Within r2SCAN+rVV10, CsNpBr6 (R-3m) is found to have an energy above hull (E_hull) of 46 meV atom⁻¹, an E_coh per atom of 3.37 eV/atom, a D_calc of 4.77 g/cm3 and a formation energy per atom including spin-orbit coupling of -1.563 eV/atom.

Within optB86b-vdW, ordered PbGe0.75Sn0.25 (Cmm2) (+2% biaxial strain in the (100) plane) is found to have a computed bandgap energy of 0.0 eV.

Within r2SCAN with HSE06 band edges, Cu on Zn's site in 4H-ZnS (P63mc) (site 2b at 1/3 2/3 0.25) (remark: further charges may be stable) is found to have a charge-state transition level (0/-1) referenced to the VBM of 1.16 eV and a charge-state transition level (0/-1) under the CBM of 2.25 eV. As measured, ZnS (phase not stated) has a defect level above the valence band of 1.2 eV (for Cu, acceptor, approximate). As measured, ZnS (zinc blende, F-43m) has a defect level above the valence band of 1.2 eV (for Cu, acceptor).

Tl2PuSnSe4 (P2/m) was studied in r2SCAN+rVV10, where its Tl 6s partial density of states at the Fermi level per eV per Tl atom equals 0.027, its Tl 6p partial density of states at the Fermi level per eV per Tl atom equals 0.036, its Pu 6d partial density of states at the Fermi level per eV per Pu atom equals 0.066, its Pu 5f partial density of states at the Fermi level per eV per Pu atom equals 2.09, its Sn 5s partial density of states at the Fermi level per eV per Sn atom equals 0.15 and its Sn 5p partial density of states at the Fermi level per eV per Sn atom equals 0.015.

Within HSE06 hybrid DFT, CdZnO2 (Pc) is found to have a computed smallest direct gap of 1.39 eV and a computed E_gap with SO coupling of 1.38 eV.

Within PET-OMat-S (machine-learned potential), MgY2Ag (Fm-3m) is found to have a Hill-averaged shear modulus GH of 22.28 GPa, a VRH-averaged elastic modulus E of 58.23 GPa, an elastic stiffness constant C11 of 68.29 GPa, an elastic stiffness constant C12 of 41.28 GPa, an elastic stiffness constant C44 of 31.15 GPa and a Poisson's ratio from the Hill-averaged bulk and shear moduli of 0.307.

A free-standing 2D crystal of InSb3S6 (Cmc21) (2 layers) was studied in r2SCAN meta-GGA, where its CBM effective mass equals 0.32 m_e.

Within r2SCAN with HSE06 band edges, Se on the Cd site in Cd2OSe (I-42d) (in the growth that favours it most) (remark: further charges may be stable) is found to have a formation energy E_f of the defect with charge +2 for a Fermi level at the top of the valence band of 0.73 eV and a formation energy E_f of the defect with charge +1 for a Fermi level at the top of the valence band of 1.18 eV.

CuC3NH4I (P-1) was studied in r2SCAN + spin-orbit coupling, where its VB spin splitting equals 0.00 meV, its spin-splitting coefficient αVB equals 0.00 eV Å, its spin-orbit-induced spin splitting in the conduction band equals 0.00 meV and its coefficient α of the linear-in-k spin splitting in the conduction band equals 0.00 eV Å.

Within r2SCAN+rVV10, AgGaTeSe (I212121) is found to have an elastic shear modulus of 16 GPa and an elastic modulus (E) of 43 GPa.

Within r2SCAN+rVV10 with HSE06 band edges, R3m GeTe(11-20) on Fmmm Cs2P3(100) is found to have a hole barrier from GeTe into Cs2P3 of -0.0187 eV and an electron barrier from Cs2P3 into GeTe of -0.702 eV.

Ga substituting for In in In2SnO5 (Cmcm) (1 in 8) was studied in SOGGA11 (remark: doubtful: it includes the strain energy of another functional's geometry), where its energy of substitution equals -0.2 eV.

Within r2SCAN meta-GGA, HfCoPtZn (F-43m) is found to have a n(Hf 5d) per atom summed over filled states of 3.3, an occupied Hf 5d band center relative to the Fermi level of -3.01 eV, a n(Co 3d) per atom summed over filled states of 7.8, an occupied Co 3d band center relative to the Fermi level of -2.14 eV, a n(Pt 5d) per atom summed over filled states of 8.9 and an occupied Pt 5d band center relative to the Fermi level of -4.16 eV.

Ta7V6 (R-3m) was studied in r2SCAN meta-GGA, where its electronic density of states N(EF) with SO coupling equals 0.99 per eV per atom and its E_coh with spin-orbit coupling equals 6.25 eV/atom.

C6H4Br2ClN (P21/c) was studied in r2SCAN+rVV10 shifted to the HSE06 gap, where its refractive index along the b axis at 589 nm equals 1.70, its n (λ = 589 nm, E nearly ⊥ bc) equals 1.99 and its principal index of refraction at λ = 589 nm with vibration direction 4° from c equals 2.10.

Within HSE06 hybrid DFT, AgAlSeS (Pna21) is found to have a computed smallest direct gap of 2.87 eV and a computed E_gap with SO coupling of 2.85 eV.

Within r2SCAN meta-GGA, Fe5Al4Si (P4/mmm) is found to have an atomic volume of 12 Å³ per atom.

KFeUSe3 (Cmcm) was studied in r2SCAN+rVV10, where its net magnetization equals 0.2 μ_B/atom.

MnScThO5 (P-1) was studied in r2SCAN+U, where its maximum local moment m_max equals 3.30 Bohr magnetons, its magnetization equals 0.00 T and its FM stabilisation energy against the most favourable competing order equals -9.8 meV per magnetic atom.

Ba12RhPd6 (R-3) was studied in r2SCAN meta-GGA, where its density of states at the Fermi energy equals 0.70 per eV per atom.

Within HSE06 hybrid DFT, Ti3TaIn2 (P4/mmm) (at 7.5 GPa) is found to have a lowest Γ-point phonon frequency excluding acoustic modes (imaginary reported as negative) of 105.4 cm^-1.

Te substituting for Sb in MgSb2O4 (P42/mbc) was studied in r2SCAN with HSE06 band edges, where its charge-state transition level (+1/0) referenced to the VBM equals 2.54 eV, its charge-state transition level (+1/0) under the CBM equals 0.89 eV, its charge-state transition level (0/-1) referenced to the VBM equals 2.73 eV, its charge-state transition level (0/-1) under the CBM equals 0.69 eV and its charge-state transition level (-1/-3) referenced to the VBM equals 3.28 eV.

Sr2Pt4Zn3Si (P-4m2) was studied in r2SCAN meta-GGA, where its volume-normalised absorption cross-section of a small spherical particle in water over 400–700 nm equals 23 μm²/μm³ and its volume-normalised absorption cross-section of a small spherical particle in water over 700–1350 nm equals 4.9 μm²/μm³.

Within r2SCAN+rVV10, Bi(0001) on CaMoO4(112) (scheelite structure) (remark: this method failed a lab check: a work of adhesion's change between two substrates) is found to have an interfacial cleavage energy of 0.32 J/m² and a min(W_sep, 2γ_metal) of 0.32 J/m².

FeIr (Pm-3m) was studied in r2SCAN meta-GGA, where its real part of the relative permittivity at 633 nm equals 14 and its ε2 at 633 nm equals 48.

CuNi3Pd2Te8 (R3m) was studied in r2SCAN meta-GGA, where its nearest-neighbour bond length d(Cu–Te) equals 2.56 Å, its nearest-neighbour bond length d(Ni–Te) equals 2.58 Å and its nearest-neighbour bond length d(Pd–Te) equals 2.61 Å.

a film of Ti5Si3(0001) [P63/mcm] on ZrO2(101) [P42/nmc] was studied in r2SCAN+rVV10 (remark: this method failed a lab check: work of separation), where its work of separation (WoS) equals 2.04 J/m².

TiTc(111) [Pm-3m] on a MgTiO3(0001) [R-3] substrate was studied in r2SCAN+rVV10 with HSE06 band edges (remark: this method failed a lab check: a barrier's change between two metals on one substrate), where its electron barrier height equals 0.83 eV and its hole barrier height equals 4.43 eV.

Within rigid-ion Morse (force field), Mg4Zn3O7 (I4/mmm) (remark: without LO-TO splitting) is found to have a highest-frequency Γ mode without LO–TO splitting of 686 cm^-1.

Ba3Se2S (P-3m1) was studied in G0W0 from r2SCAN, where its electron energy at the onset of rapid impact ionization from G0W0 equals 8.56 eV, its computed G₀W₀ bandgap Eg entering the impact ionisation rates equals 3.64 eV, its G0W0 onset energy for rapid impact ionization by hot holes equals 10.0 eV and its G0W0 quasiparticle lifetime of electrons 15 eV above the conduction band minimum equals 0.65 fs.

Within r2SCAN+D4, Cd3(TeO3)2Cl2 (C2/m) is found to have an atomic volume of 19 Å³ per atom.

Within DFT (PBEsol), Ge substituting for Ga in Ga2SSe2 (I41md) (1 in 12) (remark: doubtful) is found to have a net magnetic moment of the simulation cell (spin only) of 0.333 Bohr magnetons and a highest spin magnetic moment among all atomic sites of 0.053 Bohr magnetons.